At the PBEsol level, Mg2Ni6B [Fm-3m] shows a D_calc of 6.83 g/cm^3 and a total DOS at the Fermi energy of 0.95 per eV per atom.
According to r²SCAN+U, NiMo2O7 [P63/mmc] has a D_calc of 2.96 g/cm^3 and an E_hull (compound itself excluded from the hull) of 36 meV/atom.